DFT results

Crystal	Symmetry	Functional	Intrinsic S(900 K) along the σ_max axis [μV/K]	900 K undoped thermopower along the axis of second-highest σ [μV/K]	S (undoped, third-best conducting axis, 900 K) [μV/K]
LaCuS2	P21/c, No. 14	r2SCAN + SOC	312	-475	-77